Y3Bi2Te3 [P4/nmm] / r²SCAN+rVV10 / unit cell volume (16 atoms) 478.1 Å³ / volume per atom 29.88 Å³
NbIrZn [P-6m2] / LDA / unit cell volume (Z = 1) 43.81 Å³
Hf2Bi [C2/m] / r²SCAN+rVV10 / unit cell volume (12 atoms) 278.2 Å³
La2Rh3Ga2 [Cmcm] / r2SCAN / unit cell volume 565.0 Å³ / number of formula units Z 4
NbMo2NiB3 [Cmcm] / r²SCAN+rVV10 / unit cell volume 293.4 Å³ / number of formula units Z 4
Ba7Sb3O2 [I4/mmm] / r2SCAN / unit cell volume (24 atoms) 833.0 Å³ / volume per atom 34.71 Å³
Pb4ZnS3Se2 [R3m] / PBEsol / unit cell volume (hexagonal axes, 30 atoms) 737.9 Å³
LiSc2Ir [Fm-3m] / r2SCAN / unit cell volume (16 atoms) 277.0 Å³
ordered InTe0.5Se0.5 [P3m1] / r²SCAN+D3(BJ) / unit cell volume (8 atoms) 261.6 Å³
BiInS3 [R3m] / SCAN+rVV10 / unit cell volume (hexagonal axes) 360.1 Å³ / number of formula units Z 3
Fe2Ga3N5 [Cmc21] / r2SCAN / unit cell volume 452.4 Å³ / number of atoms in the cell 40
TaCo [Cmcm] / r²SCAN+rVV10 / unit cell volume 111.6 Å³ / number of formula units Z 4 / volume per atom 13.96 Å³